DFT results

- hexagonal silver hydrogen difluoride (P6_3/mmc, no. 194): DFT (PBEsol) electron effective mass m* 0.55 m_e
- rhombohedral SrGeF (R-3m, no. 166), sheared by +4.5% between the [1-100] and [11-20] axes: MGGAC electron effective mass m* 0.33 m_e
- monoclinic Ca2Bi10O17 (Cm, no. 8): r²SCAN+rVV10 electron effective mass m* 1.50 m_e
- cubic MgHfF6 (Fm-3m, no. 225): DFT (PBEsol) electron effective mass m* 0.61 m_e